Computed values

| crystal | space group | method | conduction-band effective mass [m0] |
|---|---|---|---|
| ordered Ba0.8Sr0.2SnO3 | P4/mmm | DFT (r2SCAN) | 0.21 |